Q: What does r2SCAN give for CrScTe₃ (Fddd, no. 70)?
A: The volume of the unit cell is 2281 Å³ and the number of atoms in the cell is 80.